DFT results

Task: estimate the r²SCAN, with a core hole result for HfO5S (Cmcm, no. 63) (element: O).
Answer: mean O 1s binding energy with a core hole 530.33 eV and range of the O 1s binding energies over the sites 2.74 eV

Task: estimate the r²SCAN, with a core hole result for MgSr3Ge2O8 (C2/c, no. 15) (element: O).
Answer: mean O 1s binding energy with a core hole 528.16 eV and range of the O 1s binding energies over the sites 0.30 eV

Q: What does r²SCAN, with a core hole give for NO2 (P63mc) (element: O)?
A: The mean O 1s binding energy with a core hole is 531.46 eV.

Q: What does r²SCAN, with a core hole give for KC2O3F3 (Pm, no. 6) (element: O)?
A: The mean O 1s binding energy with a core hole is 531.40 eV and the range of the O 1s binding energies over the sites is 2.90 eV.